Computed values

Sc2CuAl3 in P63/mmc was studied in DFT (r2SCAN), where its cell volume (Z = 2) equals 204.2 Å³.